Calculated properties

- MnOF in C2/m: HSE06 calculated bandgap energy 3.0 eV
- BeBr2I4K2Sr in #36: r2SCAN heat of formation -1.6 eV atom⁻¹
- Ba2In3Sn in #8: r2SCAN average distance from the Ba site to its 16 nearest neighbors 3.938 Å
- CaO4Y2 in #63, promethium substitutional on calcium, at the defect's most favorable μ limit: r2SCAN with HSE06 band edges (remark: further charges may be stable) defect formation enthalpy with the Fermi energy at midgap -2.37 eV
- ZrSeS in P3m1: rev-vdW-DF2 heat of formation -1.5 eV atom⁻¹
- AlIrMgZr in #216: PBE0 V/N 16 Å^3/atom
- amorphous Ge20Sb5S48Te27: r2SCAN+rVV10 (remark: a learned potential made the glass) zero-frequency dielectric constant 12.6
- Ca2Ga12Pd in #123: r2SCAN ε″ (interband, 0.5 eV) 46, ε″ (interband, 0.75 eV) 44, ε″ (interband, 1 eV) 36, ε″ (interband, 1.25 eV) 30, ε″ (interband, 1.5 eV) 29, ε″ (interband, 2 eV) 31
- AgGa3 in #25: r2SCAN small-sphere absorption in water over the 400–700 nm range 5.3 μm²/μm³, small-sphere absorption in water over the 700–1350 nm range 2.1 μm²/μm³
- AgPt2Se3 in #164: r2SCAN Ag root mean square displacement (1D RMSD) at 298 K 0.129 Å, Pt root mean square displacement (1D RMSD) at 298 K 0.097 Å, Se root mean square displacement (1D RMSD) at 298 K 0.106 Å
- C12H14AgF6N6P in C2/c: r2SCAN+rVV10 average net Bader charge per Ag atom 0.62 e, average net Bader charge per C atom 0.57 e, average net Bader charge per P atom 3.99 e, average net Bader charge per N atom -1.27 e, average net Bader charge per H atom 0.08 e, average net Bader charge per F atom -0.83 e
- aluminium oxyfluoride in #59: r2SCAN+rVV10 a-axis hole mass m_h,a 0.60 m0, hole effective mass along b 1.5 m0
- MoV5 in #164: LDA V/N 13 Å^3/atom
- O8PuSc2Y in #65: r2SCAN n-type DOS effective mass 9.7 m0, electron effective density of states (Nc) at room temperature 7.6e+20 cm^-3, splitting between the lowest CB and the next like-spin CB 0.01 eV, effective mass of a hole (m*_h) 1.4 m0, m_dh* 5.9 m0, N_V (300 K) 3.6e+20 cm^-3
- AsGa4PSb2 in #25, -0.75% [010] uniaxial strain: LDA V/N 24 Å^3/atom
- Zn3Te2Se in Cc: r2SCAN+rVV10 κ_L along the highest-κ direction at room temperature (r2SCAN, BTE) 11.40 W/(m·K)
- PtCu2Au in Cmmm: r2SCAN elastic stiffness C44 89.8 GPa, elastic stiffness C55 55.4 GPa, elastic stiffness C66 88.7 GPa
- F2HNa3 in #71: SevenNet-0 (machine-learned potential) heat of formation -1.8 eV atom⁻¹
- Be2F8Rb3 in #166: r2SCAN bare plasma frequency ω_pl 0.44 eV, rms electron group velocity at E_F 0.31 ×10⁵ m/s, ρ_0λ product 85.3 ×10⁻¹⁶ Ω m², minimum unscreened plasma frequency 0.34 eV, ħω_p (max) 0.60 eV, product of resistivity and electron mean free path along the most favourable axis 54.0 ×10⁻¹⁶ Ω m²
- 4H-silicon carbide, Mg_i migration, charge state +2: r2SCAN (0 0 1) in-plane migration barrier 2.50 eV, upper limit on E_mig for 3D diffusion 3.21 eV
- CsKS3Zr in #15, hydrogen at an interstitial site, at the defect's most favorable μ limit: r2SCAN+rVV10 with HSE06 band edges (remark: further charges may be stable) defect formation enthalpy with the Fermi energy at midgap 1.02 eV
- TiAg4Cu5 in P3m1: PET-OMat-S (machine-learned potential) B_0 110 GPa
- La2Ir3AlSi4 in P-4m2: r2SCAN heat of formation -1.0 eV atom⁻¹
- Bi2DyIO4 in #123: r2SCAN electron Fröhlich parameter α_e 1.22, e⁻ polaron binding energy 51 meV, electron-polaron mass m_pol 0.29 m0, mean longitudinal optical phonon energy 41 meV
- HfRb2Se6Y2 in #12: r2SCAN+rVV10 energy above the convex hull 3 meV/atom, cohesive energy of the solid 4.93 eV atom⁻¹, ρ 4.86 g/cm³, ΔH_f (incl. SOC) -1.902 eV atom⁻¹
- NbRuTi in #63: r2SCAN average interband ε₂ between 800 and 2500 nm 35
- NiZn4 in I4/m: r2SCAN bare plasma frequency ω_pl 6.29 eV, rms electron group velocity at E_F 9.15 ×10⁵ m/s, ρ_0λ product 12.3 ×10⁻¹⁶ Ω m², minimum unscreened plasma frequency 6.19 eV, ħω_p (max) 6.48 eV, product of resistivity and electron mean free path along the most favourable axis 11.7 ×10⁻¹⁶ Ω m²
- Ga2SbSe4 in #126: phonons at Γ and the response to a field (r2SCAN+rVV10) AMSET input static dielectric constant ε_0 21.1, effective POP energy 22 meV
- corundum (aluminium oxide), carbon-germanium pair (C_Al–Ge_Al): PBE0 (remark: C_Al–Ge_Al(-3) has rearranged away from the named sites; the host may rearrange around C_Al–Ge_Al(-3); C_Al–Ge_Al(-4) can rearrange into a lower defect; C_Al–Ge_Al(-4) has rearranged away from the named sites; the host may rearrange around C_Al–Ge_Al(-4); C_Al–Ge_Al(-4) may not be converged) (3-/4-) CTL above the VBM 6.98 eV
- siderite (ferrous carbonate): r2SCAN+rVV10 calculated bandgap energy 1.0 eV
- N3Nb3PTa in #8: r2SCAN ρ 9.132 g/cm³, average nearest-neighbour interatomic distance 2.270 Å, lattice parameter a 11.07 Å, lattice constant b 2.956 Å, c-axis lattice parameter 6.149 Å, β (conventional cell) 105.7 deg
- EuHfO3 in #74: r2SCAN shifted to the HSE06 gap long-wavelength limit of the optical refractive index n_∞ 2.13, ε_inf 4.55, RI at 589 nm 2.29, long-wavelength birefringence 0.016, birefringence at a wavelength of 589 nm 0.046, direct absorption edge (α = 1 μm⁻¹) 2.22 eV